DFT results

According to SOGGA, Co5PdNi2 intermetallic in R3m has a calculated band gap of 0.00 eV.
According to r²SCAN, La3MgZn intermetallic in Cmcm has an electrons per atom (filled shells, La 5d) of 2.6, a band centre from the Fermi level (filled shells, La 5d) of -1.13 eV, an electrons per atom (filled shells, La 4f) of 0.1, a band centre from the Fermi level (filled shells, La 4f) of -0.69 eV, an electrons per atom (filled shells, Zn 3d) of 10 and a band centre from the Fermi level (filled shells, Zn 3d) of -6.97 eV.
At the r²SCAN level, Ca3Al2Ge2 in C2/m shows an interband ε2 (0.5 eV) of 7.3, an interband ε2 (0.75 eV) of 10, an interband ε2 (1 eV) of 14, an interband ε2 (1.25 eV) of 13, an interband ε2 (1.5 eV) of 17 and an interband ε2 (2 eV) of 14.
At the HSE06+BSE level, LuYF2Cl4 in C2 (remark: doubtful) shows a binding energy of the lowest direct exciton of 0.871 eV, an energy of the lowest bright exciton of 5.565 eV and a refractive index at 589 nm with excitons of 1.981.
At the PBEsol+DMFT level, the (11-20) surface of RuNi2Cu intermetallic in R3m (5.1 Å film) shows a largest lasting moment of a d shell in the paramagnet of 0.615 μB, a largest instantaneous moment of a d shell of 1.683 μB and a mass enhancement of the quasiparticles of 2.180.
According to r2SCAN with HSE06 band edges, Ca3Ge2P4 in P21/c has a p type limit above valence band of -0.26 eV and a n type limit below conduction band of -0.27 eV.
At the r²SCAN level, Ag7Au3Al in P3m1 shows a states at Fermi level with spin-orbit coupling of 0.31 per eV per atom.
At the r²SCAN level, La2RhZn16 intermetallic in R3m shows a resistivity times mean free path along worst axis of 21.5 ×10⁻¹⁶ Ω m².
At the r2SCAN with HSE06 band edges level, Ga incorporated on the Si sublattice in MgSi2B12 in Pnma (site 4c at 0.08 0.25 0.87) shows an emission width at 300 K (electron capture at charge 0) of 0.38 eV.
According to HSE, lithium magnesium tungsten oxide (Li2MgW2O8) in P-1 has a calculated least direct gap of 5.29 eV, a calculated band gap with spin-orbit coupling of 5.14 eV and a calculated least direct gap with spin-orbit coupling of 5.26 eV.
At the r2SCAN+rVV10 level, non-crystalline Hf0.56La0.35Si0.09O1.825 (remark: a learned potential made the glass; this method failed its lab check; its conductivities tend to be low) shows a Allen-Feldman thermal conductivity at 300 K of 0.745 W/(m K) and a thermal diffusivity at 300 K of 0.321 mm²/s.
At the r²SCAN level, Au4Sr2GeSi3 in P-4m2 shows a wavelength (dip in reflectance) of 420 nm and a reflectance (dip in reflectance) of 43 %.